PBEsol run on NbAl [No. 141] finished: resistivity ρ at 300 K = 24.0 μΩ cm